Simulation summary

Crystal & Symmetry & Method & Result \\
\hline
monoclinic C1 Hf3 N2 & P2₁/m & r²SCAN & unit cell volume 141.8 Å³; number of formula units Z 2 \\
orthorhombic O5 Sn1 W1 & Pmn2₁ & MACE-MPA-0 (machine-learned potential) & cell volume (Z = 2) 203.2 Å³ \\
4H-SnS₂ & P6₃mc & PBEsol+D3(BJ) & conventional cell volume 126.6 Å³; number of atoms in the cell 6 \\
In3GaAs2Bi2 & R3m & GGA-PBE & unit cell volume (hexagonal axes) 795.0 Å³; number of formula units Z 3 \\